Simulation summary

With r²SCAN+rVV10, we obtain for tetragonal calcium indium sulfide (space group I-4, #82) a unit cell volume of 352.9 Å³, a number of atoms in the cell of 14 and a volume per atom of 25.21 Å³.
With MACE-MPA-0 (machine-learned potential), we obtain for tetragonal barium aluminum niobate (space group P4/mmm, #123) a unit cell volume (Z = 1) of 134.2 Å³ and a volume per atom of 13.42 Å³.
Calculations on Sr2CdC3N6 (space group C2/m) with DFT-PBEsol yield a unit cell volume (Z = 2) of 371.7 Å³.
Calculations on cubic ZnCo2Ga (space group Fm-3m, #225) with AM05 yield a unit cell volume of 180.8 Å³, a number of atoms in the cell of 16 and a volume per atom of 11.30 Å³.